- MoTiSi (P3m1): PET-OMat-S (machine-learned potential) frequency of the lowest Γ-point optical mode (negative values denote imaginary frequencies) 155.1 1/cm
- MnRb2As2 (Ibam): DFT-r2SCAN magnetic polarization (J = μ_0M) from r2SCAN 0.21 T